Calculations on zinc zirconium molybdenum nitride (Zn2ZrMo4N8) (P2/m, no. 10) with DFT (r2SCAN) yield a cell volume (Z = 1) of 157.5 Å³.
With DFT (r2SCAN), we obtain for Sn4As3Se (I4/mmm, no. 139) a volume of the unit cell of 392.2 Å³ and a number of formula units Z of 2.
With r²SCAN+U, we obtain for copper cobalt aluminum oxide (Cu8Co7AlO16) (R-3m, no. 166) a conventional cell volume (hexagonal axes, Z = 3) of 945.6 Å³.
With DFT-PBEsol, we obtain for Cu4BN2Cl (P4/mmm, no. 123) a unit-cell volume (Z = 1) of 94.62 Å³.
With AM05, we obtain for K3Ta2AsSe11 (Cc, no. 9) a conventional cell volume of 1965 Å³ and a number of atoms in the cell of 68.
With DFT-PBEsol, we obtain for HfZrSi2O8 (P422) a volume of the conventional unit cell of 115.7 Å³, a number of formula units Z of 1 and a volume per atom of 9.642 Å³.
With PBE+D3(BJ), we obtain for copper yttrium sulfide (CuYS2) (Pnma, no. 62) a volume of the conventional unit cell of 314.1 Å³ and a number of formula units Z of 4.
Calculations on Y4PO4I (C2/m, no. 12) with MACE-MPA-0 (machine-learned potential) yield a volume of the unit cell of 374.1 Å³ and a number of formula units Z of 2.